Computed values

Compound	Space group	Functional	Bulk modulus [GPa]
NaFeO2	P41212	r2SCAN+U	72
ZrFeCoP₂	I4̄m2	DFT-r2SCAN	192
bismuth arsenide	R3m	r2SCAN+rVV10	46
MgCdCu₂O₄	R3m	SevenNet-l3i5 (machine-learned potential)	111